{"formula": "rhombohedral LiMgH3", "sg": "#161", "xc": "r²SCAN", "unit cell volume (hexagonal axes, Z = 6) [Å³]": 280.8}
{"formula": "Ir2AsO6", "sg": "C2/m", "xc": "PBEsol", "unit cell volume (18 atoms) [Å³]": 193.1, "volume per atom [Å³]": 10.73}